Computed values

We ran HSE06 on substitutional F on the S site in In₂Ag₂Te₃S in No. 5 (remark: further charges may be stable) and found that its transition level (1+/1-) above E_v is 1.01 eV and its transition level (1+/1-) below E_c is 0.05 eV. We ran DD-RSH-CAM on substitutional K on the Ba site in ScBa₂SbO₆ in No. 225 (remark: further charges may be stable) and found that its acceptor level (0/1-) above E_v is 1.20 eV and its acceptor level (0/1-) below E_c is 5.64 eV. When a missing Ag atom in AgRb₂As₃Se₆ in No. 14 is calculated with HSE06 (remark: further charges may be stable), the acceptor level (0/1-) above E_v is 0.51 eV and the acceptor level (0/1-) below E_c is 1.63 eV. We ran r²SCAN+rVV10 with HSE06 band edges on substitutional N on the S site in NbS₃ in No. 14 (atomic position 4e: 0.13, 0.07, 0.92) and found that its donor level (1+/0) above E_v is 0.47 eV, its donor level (1+/0) below E_c is 0.63 eV, its acceptor level (0/1-) above E_v is 0.93 eV and its acceptor level (0/1-) below E_c is 0.17 eV.